Tl3Se2S in Immm was studied in r²SCAN+rVV10, where its band centre from the Fermi level (filled shells, S 3p) equals -2.85 eV.
Within DFT (r2SCAN), In₂Ta₂NbS₆ in R32 is found to have a band centre from the Fermi level (filled shells, S 3p) of -3.90 eV.
Sc4ZnC2Sb in P-6m2 was studied in DFT (r2SCAN), where its band centre from the Fermi level (filled shells, Sb 5s) equals -9.72 eV, its electrons per atom (filled shells, Sb 5p) equals 3.6 and its band centre from the Fermi level (filled shells, Sb 5p) equals -3.24 eV.
Within r²SCAN+rVV10, RbFePuS₃ in P2₁/m is found to have a band centre from the Fermi level (filled shells, Pu 5f) of -0.98 eV, an electrons per atom (filled shells, S 3p) of 4.7 and a band centre from the Fermi level (filled shells, S 3p) of -3.35 eV.
Hf₆C₄As in Cmcm was studied in DFT (r2SCAN), where its band centre from the Fermi level (filled shells, As 4p) equals -4.32 eV.
Y₂Ti₄Ga₃C₃ in C2/c was studied in DFT (r2SCAN), where its band centre from the Fermi level (filled shells, Ga 4p) equals -2.73 eV, its electrons per atom (filled shells, C 2p) equals 3.3 and its band centre from the Fermi level (filled shells, C 2p) equals -3.05 eV.